triclinic C3H4N4 (P-1, #2) | r2SCAN+rVV10 | elastic constant (C45) -0.3 GPa | elastic constant (C46) -8.9 GPa | elastic constant (C56) -2.1 GPa
monoclinic ScAu6In (C2/m, #12) | r²SCAN | elastic constant (C46) -5.0 GPa